1. SrGa2 (P6/mmm): r²SCAN unit cell volume (Z = 1) 77.01 Å³
2. CsCl-type GdRh: r²SCAN unit cell volume (Z = 1) 40.96 Å³, volume per atom 20.48 Å³
3. V2AlC MAX phase (P63/mmc): PET-MAD-S 1.6 (machine-learned potential) unit cell volume 94.72 Å³, number of formula units Z 2, volume per atom 11.84 Å³
4. Ag3TiRh4 (P4/mmm): r²SCAN unit cell volume (8 atoms) 121.2 Å³, volume per atom 15.16 Å³
5. K3NiPt5 (P-3m1): r²SCAN unit cell volume 342.2 Å³, number of atoms in the cell 18
6. Ag2O3 (Fdd2): r²SCAN unit cell volume 500.4 Å³, number of atoms in the cell 40
7. Fr3SbTe4 (I-43m): r2SCAN+rVV10 unit cell volume 783.7 Å³, number of formula units Z 2
8. Ba2PbAs2 (Cmc21): PET-OMat-S (machine-learned potential) unit cell volume (Z = 4) 704.2 Å³
9. BI3 (P63/m): rev-vdW-DF2 unit cell volume 301.8 Å³, number of formula units Z 2
10. MoRh6Sn (P4/mmm): r²SCAN unit cell volume 116.3 Å³, number of formula units Z 1, volume per atom 14.53 Å³
11. Cr2RhIr (I4/mmm): r²SCAN unit cell volume (Z = 2) 108.8 Å³, volume per atom 13.60 Å³
12. SbH3 (Ama2): PET-OMat-S+D3(BJ) (machine-learned potential) unit cell volume 260.4 Å³, number of atoms in the cell 16